Formula	Symmetry	Method	Remark	Adsorption energy ΔE_ads of N2 dissociated into neighboring fragments, calculated with r2SCAN [eV]
(112) Mn3Al surface	I4/mmm	r2SCAN	on (112), next to Al and Mn	-1.58